{"compound": "HfBeSi", "space_group": "P63/mmc", "method": "r²SCAN", "remark": "without LO-TO splitting", "maximum zone-center phonon frequency (no LO-TO splitting) [cm⁻¹]": 692}
{"compound": "CaMn2O4", "space_group": "No. 63", "method": "r²SCAN+U", "principal component of the electric field gradient at the calcium site [×10²¹ V/m²]": 1.68, "quadrupole asymmetry parameter for calcium": 0.15, "Ca quadrupolar coupling constant CQ (absolute value) [MHz]": 1.66, "highest pure quadrupole resonance frequency of calcium [MHz]": 0.355, "principal component of the electric field gradient at the manganese site [×10²¹ V/m²]": 0.96, "quadrupole asymmetry parameter for manganese": 0.22}
{"compound": "Ag2FeGeSe4", "space_group": "Pmn21", "system": "(010) surface, ending in Ag2Se2 over FeGeSe, from the bulk band edges", "method": "r²SCAN", "surface ionisation energy [eV]": 5.13}
{"compound": "HfGeTe4", "space_group": "No. 36", "system": "temperature: 300", "method": "Boltzmann equation in the hybrid HSE06+D3", "HSE06-BTE ⟨κl⟩ at 300 K [W m⁻¹ K⁻¹]": 3.78, "smallest principal value of the HSE06 BTE lattice thermal conductivity tensor at 300 K [W m⁻¹ K⁻¹]": 1.70, "lattice thermal conductivity anisotropy ratio κ_max/κ_min at 300 K (BTE, HSE06)": 3.87, "mode-averaged relative phonon linewidth ⟨Γ/ω⟩ (HSE06 + BTE, 300 K) [%]": 0.83, "relative coherence contribution to the lattice thermal conductivity at 300 K (BTE, HSE06) [%]": 1.30}
{"compound": "K(110) on top of CaF2(110)", "method": "r²SCAN+rVV10", "remark": "this method failed a lab check: a work of adhesion's change between two substrates", "work of interfacial separation per unit area [J m-2]": 0.37, "work of adhesion Wad (at most 2γ_metal) [J m-2]": 0.26, "equilibrium contact angle [deg]": 0}
{"compound": "BaCuAgSb2", "space_group": "No. 129", "method": "r²SCAN+rVV10", "CIELAB lightness": 68, "CIE 1976 a* coordinate": 1, "CIE b*": -7, "metric chroma C*ab": 7}
{"compound": "Cu2ZnNiTe4", "space_group": "No. 121", "method": "HSE", "theoretical VBM–CBM gap [eV]": 0.00}
{"compound": "Na2ZnSnSe4", "space_group": "No. 121", "system": "at 4 GPa", "method": "GGA-PBEsol", "theoretical VBM–CBM gap [eV]": 1.26}
{"compound": "RbSb2", "space_group": "No. 12", "method": "r²SCAN+SOC", "remark": "The undoped crystal's own electrons and holes change the coefficient by 10 μV/K or more up to 10¹⁸ per cm³ at 600 K and up to 10¹⁹ at 900 K, and the second set's often at heavier doping and lower temperature too. Those values, of which some even have their sign reversed, hang on the gap, and on giving electrons and holes the same relaxation time. r2SCAN usually makes a gap too narrow. HSE06 gives these bands a gap of 0.83 eV", "lowest principal conductivity over scattering time at 300 K without doping [×10¹⁸ per Ω m s]": 6.2e-06, "lowest principal conductivity over scattering time at 600 K without doping [×10¹⁸ per Ω m s]": 0.0078, "lowest principal conductivity over scattering time at 900 K without doping [×10¹⁸ per Ω m s]": 0.10}
{"compound": "AgSb", "space_group": "No. 12", "method": "r²SCAN", "ρλ product along the least favorable axis [×10⁻¹⁶ Ω m²]": 25.4}
{"compound": "MoPd4Pt4", "space_group": "No. 139", "method": "r²SCAN", "imaginary part of the dielectric constant due to interband transitions at 3 eV": 15, "imaginary part of the dielectric constant due to interband transitions at 5 eV": 5.3}
{"compound": "SrMg5P4", "space_group": "No. 164", "method": "HLE16", "effective mass of electrons [mₑ]": 0.48}